Calculated properties

Formula & Space group & Functional & Result \\
\hline
BaTa$_{2}$O$_{6}$ & Pbam & DFT (r2SCAN) & rms displacement at 298 K (Ba, a) 0.090 Å; rms displacement at 298 K (Ba, b) 0.147 Å; rms displacement at 298 K (Ba, c) 0.070 Å; rms displacement at 298 K (Ta, a) 0.059 Å; rms displacement at 298 K (Ta, b) 0.060 Å; rms displacement at 298 K (Ta, c) 0.058 Å \\
LiZnPO$_{4}$·H$_{2}$O & Pna2$_{1}$ & DFT (r2SCAN) & rms displacement at 298 K (H, a) 0.216 Å; rms displacement at 298 K (H, b) 0.241 Å; rms displacement at 298 K (H, c) 0.346 Å; rms displacement at 298 K (P, a) 0.091 Å; rms displacement at 298 K (P, b) 0.100 Å; rms displacement at 298 K (P, c) 0.106 Å \\
AgZnPS$_{4}$ & Pna2$_{1}$ & DFT (r2SCAN) & rms displacement at 298 K (P, a) 0.093 Å; rms displacement at 298 K (P, b) 0.093 Å; rms displacement at 298 K (P, c) 0.091 Å; rms displacement at 298 K (S, a) 0.114 Å; rms displacement at 298 K (S, b) 0.109 Å; rms displacement at 298 K (S, c) 0.105 Å \\
Sr$_{3}$AlAs$_{3}$ & Cmce & r²SCAN+rVV10 & rms displacement at 298 K (Sr, a) 0.107 Å; rms displacement at 298 K (Sr, b) 0.109 Å; rms displacement at 298 K (Sr, c) 0.103 Å; rms displacement at 298 K (Al, a) 0.094 Å; rms displacement at 298 K (Al, b) 0.093 Å; rms displacement at 298 K (Al, c) 0.095 Å \\
Mg$_{7}$SiN$_{6}$ & Ibam & DFT (r2SCAN) & rms displacement at 298 K (Mg, a) 0.069 Å; rms displacement at 298 K (Mg, b) 0.074 Å; rms displacement at 298 K (Mg, c) 0.086 Å; rms displacement at 298 K (Si, a) 0.054 Å; rms displacement at 298 K (Si, b) 0.053 Å; rms displacement at 298 K (Si, c) 0.057 Å \\
LaZnF$_{5}$ & C2/c & DFT (r2SCAN) & rms displacement at 298 K (La, a) 0.084 Å; rms displacement at 298 K (La, b) 0.093 Å; rms displacement at 298 K (La, c) 0.088 Å; rms displacement at 298 K (Zn, a) 0.089 Å; rms displacement at 298 K (Zn, b) 0.093 Å; rms displacement at 298 K (Zn, c) 0.100 Å \\
MgP6N12H4 & Cmce & DFT (r2SCAN) & rms displacement at 298 K (Mg, a) 0.081 Å; rms displacement at 298 K (Mg, b) 0.078 Å; rms displacement at 298 K (Mg, c) 0.085 Å; rms displacement at 298 K (P, a) 0.059 Å; rms displacement at 298 K (P, b) 0.052 Å; rms displacement at 298 K (P, c) 0.059 Å \\
BaRhGe$_{3}$ & I4mm & DFT (r2SCAN) & rms displacement at 298 K (Ba, c) 0.085 Å; rms displacement at 298 K (Ba, perpendicular to c) 0.085 Å; rms displacement at 298 K (Rh, c) 0.073 Å; rms displacement at 298 K (Rh, perpendicular to c) 0.077 Å; rms displacement at 298 K (Ge, c) 0.087 Å; rms displacement at 298 K (Ge, perpendicular to c) 0.095 Å \\
Cs$_{3}$As$_{2}$Cl$_{9}$ & P$\bar{3}$m1 & r²SCAN+rVV10 & rms displacement at 298 K (Cs, c) 0.162 Å; rms displacement at 298 K (Cs, perpendicular to c) 0.165 Å; rms displacement at 298 K (As, c) 0.123 Å; rms displacement at 298 K (As, perpendicular to c) 0.131 Å; rms displacement at 298 K (Cl, c) 0.157 Å; rms displacement at 298 K (Cl, perpendicular to c) 0.161 Å \\
ordered Rb0.5K0.5NO3 & C2/c, no. 15 & DFT (r2SCAN) & rms displacement at 298 K (Rb, a) 0.187 Å; rms displacement at 298 K (Rb, b) 0.178 Å; rms displacement at 298 K (Rb, c) 0.191 Å; rms displacement at 298 K (K, a) 0.181 Å; rms displacement at 298 K (K, b) 0.174 Å; rms displacement at 298 K (K, c) 0.171 Å \\
CsNa$_{2}$Cl$_{3}$·2H$_{2}$O & C2/c & DFT (r2SCAN) & rms displacement at 298 K (Cs, a) 0.160 Å; rms displacement at 298 K (Cs, b) 0.169 Å; rms displacement at 298 K (Cs, c) 0.201 Å; rms displacement at 298 K (Na, a) 0.150 Å; rms displacement at 298 K (Na, b) 0.164 Å; rms displacement at 298 K (Na, c) 0.156 Å \\
Nb$_{3}$Te$_{2}$ & I4/mmm & r²SCAN+rVV10 & rms displacement at 298 K (Nb, c) 0.097 Å; rms displacement at 298 K (Nb, perpendicular to c) 0.070 Å; rms displacement at 298 K (Te, c) 0.099 Å; rms displacement at 298 K (Te, perpendicular to c) 0.082 Å \\
NaCo(SO4)F·2H2O & P2_1/m, no. 11 & r²SCAN+U & rms displacement at 298 K (H, a) 0.189 Å; rms displacement at 298 K (H, b) 0.179 Å; rms displacement at 298 K (H, c) 0.165 Å; rms displacement at 298 K (S, a) 0.094 Å; rms displacement at 298 K (S, b) 0.101 Å; rms displacement at 298 K (S, c) 0.085 Å \\
BaLa$_{2}$Sc$_{2}$O$_{7}$ & P4$_{2}$/mnm & DFT (r2SCAN) & rms displacement at 298 K (Ba, c) 0.081 Å; rms displacement at 298 K (Ba, perpendicular to c) 0.087 Å; rms displacement at 298 K (La, c) 0.062 Å; rms displacement at 298 K (La, perpendicular to c) 0.072 Å; rms displacement at 298 K (Sc, c) 0.072 Å; rms displacement at 298 K (Sc, perpendicular to c) 0.059 Å \\
KSmTe$_{2}$ & R$\bar{3}$m & r²SCAN+rVV10 & rms displacement at 298 K (K, c) 0.129 Å; rms displacement at 298 K (K, perpendicular to c) 0.144 Å; rms displacement at 298 K (Sm, c) 0.118 Å; rms displacement at 298 K (Sm, perpendicular to c) 0.102 Å; rms displacement at 298 K (Te, c) 0.109 Å; rms displacement at 298 K (Te, perpendicular to c) 0.107 Å \\
CoCO3 & R-3c & r²SCAN+U & rms displacement at 298 K (Co, c) 0.080 Å; rms displacement at 298 K (Co, perpendicular to c) 0.067 Å; rms displacement at 298 K (C, c) 0.074 Å; rms displacement at 298 K (C, perpendicular to c) 0.066 Å; rms displacement at 298 K (O, c) 0.094 Å; rms displacement at 298 K (O, perpendicular to c) 0.073 Å \\
YCu$_{3}$O$_{2}$(SeO$_{3}$)$_{2}$Cl & Pmmn & DFT (r2SCAN) & rms displacement at 298 K (Se, a) 0.085 Å; rms displacement at 298 K (Se, b) 0.081 Å; rms displacement at 298 K (Se, c) 0.079 Å; rms displacement at 298 K (Cl, a) 0.268 Å; rms displacement at 298 K (Cl, b) 0.210 Å; rms displacement at 298 K (Cl, c) 0.135 Å \\
Sr6N2Te3 & R-3c & r²SCAN+rVV10 & rms displacement at 298 K (Sr, c) 0.101 Å; rms displacement at 298 K (Sr, perpendicular to c) 0.104 Å; rms displacement at 298 K (N, c) 0.086 Å; rms displacement at 298 K (N, perpendicular to c) 0.100 Å; rms displacement at 298 K (Te, c) 0.110 Å; rms displacement at 298 K (Te, perpendicular to c) 0.096 Å \\
CdAu$_{2}$F$_{8}$ & P4/mcc & DFT (r2SCAN) & rms displacement at 298 K (Cd, c) 0.093 Å; rms displacement at 298 K (Cd, perpendicular to c) 0.107 Å; rms displacement at 298 K (Au, c) 0.104 Å; rms displacement at 298 K (Au, perpendicular to c) 0.101 Å; rms displacement at 298 K (F, c) 0.143 Å; rms displacement at 298 K (F, perpendicular to c) 0.140 Å \\
AgGeTeO$_{6}$ & C2/c & DFT (r2SCAN) & rms displacement at 298 K (Ag, a) 0.077 Å; rms displacement at 298 K (Ag, b) 0.085 Å; rms displacement at 298 K (Ag, c) 0.077 Å; rms displacement at 298 K (Ge, a) 0.064 Å; rms displacement at 298 K (Ge, b) 0.063 Å; rms displacement at 298 K (Ge, c) 0.080 Å \\
CdZnSeS & R3m & DFT (r2SCAN) & rms displacement at 298 K (Cd, c) 0.127 Å; rms displacement at 298 K (Cd, perpendicular to c) 0.144 Å; rms displacement at 298 K (Zn, c) 0.118 Å; rms displacement at 298 K (Zn, perpendicular to c) 0.122 Å; rms displacement at 298 K (Se, c) 0.107 Å; rms displacement at 298 K (Se, perpendicular to c) 0.127 Å \\
CaMg$_{2}$BiAs & P3m1 & r²SCAN+rVV10 & rms displacement at 298 K (Ca, c) 0.106 Å; rms displacement at 298 K (Ca, perpendicular to c) 0.112 Å; rms displacement at 298 K (Mg, c) 0.108 Å; rms displacement at 298 K (Mg, perpendicular to c) 0.108 Å; rms displacement at 298 K (Bi, c) 0.096 Å; rms displacement at 298 K (Bi, perpendicular to c) 0.101 Å \\
CrON & C2/m & DFT (r2SCAN) & rms displacement at 298 K (Cr, a) 0.047 Å; rms displacement at 298 K (Cr, b) 0.052 Å; rms displacement at 298 K (Cr, c) 0.047 Å; rms displacement at 298 K (O, a) 0.061 Å; rms displacement at 298 K (O, b) 0.067 Å; rms displacement at 298 K (O, c) 0.057 Å \\
Zn2GaO2N & Cmc21 & DFT (r2SCAN) & rms displacement at 298 K (O, a) 0.074 Å; rms displacement at 298 K (O, b) 0.075 Å; rms displacement at 298 K (O, c) 0.077 Å; rms displacement at 298 K (N, a) 0.078 Å; rms displacement at 298 K (N, b) 0.072 Å; rms displacement at 298 K (N, c) 0.069 Å \\